{"compound": "BaLi₂O₄Pb", "space_group": "C2/m", "method": "DFT (r2SCAN)", "formation energy [eV atom⁻¹]": -1.83}
{"compound": "AsBNb₂", "space_group": "P6₃/mmc", "method": "DFT-PBE", "formation energy [eV atom⁻¹]": -0.72}
{"compound": "Sc2MgNi2", "space_group": "P4/mbm", "method": "DFT-PBE", "formation energy [eV atom⁻¹]": -0.40}
{"compound": "AlCr₃Mg₂O₈", "space_group": "R-3m", "method": "DFT (r2SCAN)", "formation energy [eV atom⁻¹]": -2.79}
{"compound": "CsRb3F4", "space_group": "Pm-3m", "method": "DFT-PBE", "formation energy [eV atom⁻¹]": -2.63}
{"compound": "H₂ILiSr", "space_group": "I4mm", "method": "DFT (r2SCAN)", "formation energy [eV atom⁻¹]": -0.91}
{"compound": "Cl₇Hg₂Nb", "space_group": "Cc", "method": "r2SCAN+rVV10", "formation energy [eV atom⁻¹]": -1.23}
{"compound": "Al₂CaLa₂Mg", "space_group": "Amm2", "method": "DFT (r2SCAN)", "formation energy [eV atom⁻¹]": -0.28}
{"compound": "cubic Rb2GeF6", "space_group": "Fm-3m", "method": "PET-MAD-S 1.6 (machine-learned potential)", "formation energy [eV atom⁻¹]": -3.02}
{"compound": "ordered Si₁.₂₅Ge₁.₇₅N₄", "space_group": "P1", "method": "DFT (r2SCAN)", "remark": "doubtful: it includes the strain energy of another functional's geometry", "formation energy [eV atom⁻¹]": -0.65}
{"compound": "Hf3Al2", "space_group": "P4/mbm", "method": "DFT (r2SCAN)", "formation energy [eV atom⁻¹]": -0.37}
{"compound": "Al₂BiP", "space_group": "R3m", "method": "SCAN", "remark": "doubtful: it includes the strain energy of another functional's geometry", "formation energy [eV atom⁻¹]": -0.21}
{"compound": "Sn3O4", "space_group": "P21/c", "method": "r2SCAN+rVV10", "formation energy [eV atom⁻¹]": -1.65}
{"compound": "CsF₄Lu", "space_group": "Cmcm", "method": "DFT (r2SCAN)", "formation energy [eV atom⁻¹]": -3.92}
{"compound": "BiI₄O₁₂Tl", "space_group": "P2₁2₁2", "method": "r2SCAN+rVV10", "formation energy [eV atom⁻¹]": -0.59}
{"compound": "AsK₄PZn", "space_group": "R3m", "method": "DFT-PBEsol", "formation energy [eV atom⁻¹]": -0.40}